La₂FeRuAs₂O₂ in P-4m2 | r2SCAN meta-GGA | electrons per atom (filled shells, La 5d): 1.4 | band centre from the Fermi level (filled shells, La 5d): -4.43 eV | electrons per atom (filled shells, La 4f): 0.2 | band centre from the Fermi level (filled shells, La 4f): -3.57 eV | electrons per atom (filled shells, Fe 3d): 6.7 | band centre from the Fermi level (filled shells, Fe 3d): -2.88 eV
Sc3Rh2Ge3 in Cmcm | r2SCAN meta-GGA | electrons per atom (filled shells, Sc 3d): 1.8 | band centre from the Fermi level (filled shells, Sc 3d): -2.03 eV | electrons per atom (filled shells, Rh 4d): 8.4 | band centre from the Fermi level (filled shells, Rh 4d): -2.87 eV | electrons per atom (filled shells, Ge 4s): 1.4 | band centre from the Fermi level (filled shells, Ge 4s): -9.19 eV
Ca₂Rh₄Sb₃As in P-4m2 | r2SCAN meta-GGA | electrons per atom (filled shells, As 4s): 1.7 | band centre from the Fermi level (filled shells, As 4s): -11.64 eV | electrons per atom (filled shells, As 4p): 3.7 | band centre from the Fermi level (filled shells, As 4p): -4.02 eV
TiAgIn₂ in P4/mmm | r2SCAN meta-GGA | electrons per atom (filled shells, In 5p): 2.4 | band centre from the Fermi level (filled shells, In 5p): -3.45 eV